Simulation summary

compound & symmetry & theory & unit-cell volume (16 atoms) [Å³] \\
\hline
orthorhombic HMnOF & Cmc2$_1$ & PBEsol & 173.4 \\